DFT results

When positive charge carriers (holes) in HgZnTe2 (mercury zinc telluride) (I-42d, #122) is calculated with HSE06 with spin–orbit coupling, the S (900 K, doping 1e+18 cm⁻³) is 540 uV/K, the S (900 K, doping 1e+19 cm⁻³) is 395 uV/K, the S (900 K, doping 1e+20 cm⁻³) is 208 uV/K and the S (900 K, doping 1e+21 cm⁻³) is 78 uV/K.